HSE06+D3(BJ) run on TaNb2WS8 (Pmm2) finished: theoretical band gap = 0.00 eV
r²SCAN run on Ca2NiPdSn4 (Amm2) finished: real part of the dielectric function at 633 nm = 1.0, imaginary relative permittivity (2nk) at 633 nm = 19
r²SCAN run on La2ZnO4 (Pnma), at 300 K finished: median heat-carrier MFP = 53 nm, median speed of heat-carrying phonons = 2.3 km/s, median τ of heat-carrying phonons = 20 ps
GGA-PBEsol run on TiTaCu (P4/nmm) finished: lowest ω_opt(Γ) (< 0 if imaginary) = 100.3 cm-1
r²SCAN run on HfZrSb (I4/mmm) finished: Hf-site V_zz = -23.7 ×10²¹ V/m², electric field gradient asymmetry η at the hafnium nucleus = 0.00, Hf quadrupolar coupling constant C_Q (absolute value) = 1933 MHz, highest-frequency Hf NQR line = 414 MHz, Zr-site V_zz = -4.79 ×10²¹ V/m², electric field gradient asymmetry η at the zirconium nucleus = 0.87
r²SCAN run on SrF3 (P21/m) finished: largest local spin moment inside an integration sphere = 0.46 Bohr magnetons
GGA-PBEsol run on CdHg2SSe2 (Cmc21) finished: cell parameter a = 12.81 Å, unit cell dimension b = 7.396 Å, lattice constant c = 6.982 Å, mass density = 7.066 g/cm³, mean nearest-neighbour distance = 2.575 Å, average bond length from Cd to its 4 closest atoms = 2.587 Å
r²SCAN run on Ru4AuAl5 (P4/mmm) (remark: metallic, and in good metals electrons carry most of the heat) finished: bulk-to-shear modulus ratio = 1.94, speed of longitudinal sound waves = 6.17 km/s, shear wave velocity = 3.41 km/s, Debye-averaged speed of sound = 3.80 km/s, characteristic Debye temperature Θ = 472 K, κ_min = 1.3 W/m·K
HSE06 + spin-orbit coupling run on ordered CdTe0.25Se0.75 (Pmm2), conduction-band electrons finished: absolute Seebeck coefficient S(T = 300 K) at doping level N = 1e+18 cm⁻³ = -213 μV/K, absolute Seebeck coefficient S(T = 300 K) at doping level N = 1e+19 cm⁻³ = -71 μV/K
GGA-PBEsol run on Al4Pb (I4/m) finished: lowest ω_opt(Γ) (< 0 if imaginary) = 94.40 cm-1
r²SCAN run on ScCo8 (I4/mmm) finished: bandwidth of hyperbolic dispersion = 0.00 eV, absorptive part ε_2 of the interband dielectric function averaged from 800 to 2500 nm = 56
r2SCAN with HSE06 band edges run on Y2ZnO4 (C2/m), zinc vacancy defect (v_Zn) finished: ε(+/2+) − E_v = 0.85 eV, E_c − ε(+/2+) = 3.78 eV, ε(2-/-) − E_v = 1.67 eV, E_c − ε(2-/-) = 2.96 eV
r²SCAN run on TiMo5 (Cmmm) finished: ρλ product along the least favorable axis = 7.94 ×10⁻¹⁶ Ω m²
r²SCAN run on Gd2HfO5 (Pnma) finished: pressure dependence ∂ν_i/∂P of the highest-frequency vibration = 3.2 cm-1/GPa, Grüneisen parameter of the highest-frequency mode = 0.56, lowest mode gamma of vibrations at 50 cm-1 or higher = -1.4, bulk modulus = 129 GPa
PBEsol+DMFT at 600 K run on Cr2GaN MAX phase, double counting: following, bands: pbesol, kelvin: 600 finished: percentage of magnetic-ion-derived states at the poorer edge of the DMFT gap E_g, reported as 0 if E_g is zero or set by a wide band = 0.00 %
r²SCAN run on LaNi3Ga2 (P6/mmm) finished: reflectance dip wavelength = 410 nm, reflectivity at the bottom of the spectral dip = 44 %
r²SCAN run on RbCeON (R3m) finished: O-site V_zz = 0.60 ×10²¹ V/m², electric field gradient asymmetry η at the oxygen nucleus = 0.00, O quadrupolar coupling constant C_Q (absolute value) = 0.372 MHz, highest-frequency O NQR line = 0.112 MHz, N-site V_zz = 1.52 ×10²¹ V/m², electric field gradient asymmetry η at the nitrogen nucleus = 0.00
r²SCAN run on SrYIn6 (P4/mmm) finished: interband contribution to ε_2 at 3 eV = 7.6, interband contribution to ε_2 at 5 eV = 5.2
r²SCAN run on MgMnPt2 (I4/mmm) finished: density of states at the Fermi level with spin-orbit coupling = 0.19 per eV per atom, E_coh with spin-orbit coupling = 4.59 eV/atom
HSE06 + spin-orbit coupling run on Ge/Al0.9375Ga0.0625As heterojunction on GaAs(110) finished: valence band offset (Ge relative to Al0.9375Ga0.0625As) = 1.206 eV, theoretical band gap of Ge = 0.711 eV, theoretical band gap of Al0.9375Ga0.0625As = 1.964 eV
r²SCAN run on B2 ScIr (Pm-3m) finished: mean E_vac for a set of vacancies = 2.03 eV
r²SCAN run on CaPd7Sb2 (I4/mmm) finished: interband contribution to ε_2 at 3 eV = 10, interband contribution to ε_2 at 5 eV = 5.6
r²SCAN run on Tb2Ru3Ge5 (Ibam) finished: atomic volume = 17.5 Å3/atom
r2SCAN+U run on Mg7NiO8 (P4/mmm), at 300 kelvin finished: phonon frequency below which 50% of the heat is carried = 100 cm-1, phonon frequency below which 90% of the heat is carried = 338 cm-1
r²SCAN run on Y3Zn2In4 (C2/m) finished: density of electronic states at ε_F = 0.48 per eV per atom
r²SCAN run on YCu3Au2 (P6/mmm) finished: reflectivity at 450 nm = 47 %, reflectivity at 550 nm = 56 %, reflectivity at 633 nm = 61 %, reflectivity at 650 nm = 63 %
r²SCAN run on Zr4Zn2O (C2/m) finished: superconducting energy gap = 0.99 meV, relative width of the superconducting gap distribution = 47 %, London magnetic penetration depth = 73 nm, ξ = 37 nm, γ (with electron-phonon mass enhancement) = 26 mJ/(K² mol of formula units), total density of states at E_F (spin up + spin down) = 0.88 per eV per atom
r²SCAN run on RuCo2NiAl4 (P4/mmm), neutral Al vacancy, 32-atom cell, from the pure elements finished: E_form = 3.72 eV
r2SCAN+U run on CuFeAsO6 (C2/c) finished: phonon free energy at 50 K = 77 meV per atom, phonon free energy at 100 K = 76 meV per atom, phonon free energy at 200 K = 69 meV per atom, phonon free energy at 298 K = 57 meV per atom, phonon free energy at 600 K = -17 meV per atom, phonon free energy at 1000 K = -168 meV per atom
revTPSS run on CuPd (P-6m2) finished: average DOS within approximately ±0.2 eV of the Fermi level = 0.482 states/eV per atom, Fermi-surface average of v_F = 6.105 10⁵ m/s
r²SCAN run on Sr2Ir4AlSi3 (P-4m2) finished: reflectance dip wavelength = 520 nm, reflectivity at the bottom of the spectral dip = 44 %
r²SCAN run on SrZrRh (P4/nmm) finished: interband contribution to ε_2 at 3 eV = 11, interband contribution to ε_2 at 5 eV = 7.2